{"formula": "HfTaNi4Si4", "sg": "Cmmm", "xc": "optPBE-vdW", "unit cell volume (Z = 2) [Å³]": 268.6, "volume per atom [Å³]": 13.43}
{"formula": "SnGeCSi2", "sg": "Cm", "xc": "DFT (LDA)", "unit cell volume (20 atoms) [Å³]": 360.3}
{"formula": "beta-tin elemental silicon", "sg": "I41/amd", "xc": "PET-OMAD-S (machine-learned potential)", "unit cell volume (4 atoms) [Å³]": 60.18}
{"formula": "HfSiC2", "sg": "R3m", "xc": "DFT-PBE", "unit cell volume (hexagonal axes) [Å³]": 160.3, "number of formula units Z": 3}
{"formula": "VAsBr", "sg": "Cmmm", "xc": "DFT-PBEsol", "unit cell volume (12 atoms) [Å³]": 248.6}
{"formula": "La2TiGaO6", "sg": "R-3", "xc": "SevenNet-l3i5 (machine-learned potential)", "unit cell volume (hexagonal axes) [Å³]": 369.9, "number of atoms in the cell": 30}
{"formula": "TlSe-type InGaSe2", "sg": "I4/mcm", "xc": "r²SCAN+D3(BJ)-ATM", "unit cell volume [Å³]": 404.4, "number of formula units Z": 4}
{"formula": "germanium (Ge)", "sg": "I4/mmm", "xc": "DFT (r2SCAN)", "unit cell volume [Å³]": 37.50, "number of atoms in the cell": 2}
{"formula": "Ti2HfRh3", "sg": "P4/mmm", "xc": "DFT (r2SCAN)", "unit cell volume (Z = 1) [Å³]": 93.12}
{"formula": "B5NP4", "sg": "Cm", "xc": "DFT-PBEsol", "unit cell volume (20 atoms) [Å³]": 206.6}
{"formula": "Ca2RhIn3", "sg": "P63/mmc", "xc": "PET-OMat-S (machine-learned potential)", "unit cell volume [Å³]": 286.2, "number of atoms in the cell": 12}
{"formula": "Sc5InN6", "sg": "C2/m", "xc": "DFT (r2SCAN)", "unit cell volume [Å³]": 280.2, "number of atoms in the cell": 24}
{"formula": "C7Cl5N", "sg": "Pc", "xc": "r²SCAN+D3(BJ)", "unit cell volume (Z = 2) [Å³]": 472.1}
{"formula": "Mn3NiZn4", "sg": "Cmmm", "xc": "DFT-PBEsol", "unit cell volume [Å³]": 199.7, "number of formula units Z": 2}
{"formula": "B2 LuMg", "xc": "PET-OMAD-S (machine-learned potential)", "unit cell volume [Å³]": 49.17, "number of atoms in the cell": 2}
{"formula": "WNi2", "sg": "Immm", "xc": "OFR2", "unit cell volume [Å³]": 72.20, "number of atoms in the cell": 6}
{"formula": "CaPdGe3", "sg": "I4mm", "xc": "DFT-PBEsol", "unit cell volume [Å³]": 194.8, "number of atoms in the cell": 10}
{"formula": "Au2(SeO3)2(SeO4)", "sg": "Cmc21", "xc": "HSE06+D3", "unit cell volume [Å³]": 878.4, "number of formula units Z": 4}
{"formula": "ScInAlN3", "sg": "P3m1", "xc": "DFT (LDA)", "unit cell volume (6 atoms) [Å³]": 62.81, "volume per atom [Å³]": 10.47}
{"formula": "KAgO2", "sg": "C2/m", "xc": "DFT (r2SCAN)", "unit cell volume (8 atoms) [Å³]": 130.2}
{"formula": "K2Zn21Se22", "sg": "P1", "xc": "r²SCAN+rVV10", "unit cell volume (Z = 1) [Å³]": 1028, "volume per atom [Å³]": 22.84}
{"formula": "SrCaTi2O6", "sg": "P4/mmm", "xc": "PET-OMat-S+D3(BJ) (machine-learned potential)", "unit cell volume [Å³]": 117.6, "number of atoms in the cell": 10}
{"formula": "BaLu11Ir12", "sg": "P4/mmm", "xc": "DFT (r2SCAN)", "unit cell volume (24 atoms) [Å³]": 457.9}
{"formula": "MnFe3Co2", "sg": "Cmmm", "xc": "DFT (r2SCAN)", "unit cell volume [Å³]": 140.2, "number of atoms in the cell": 12}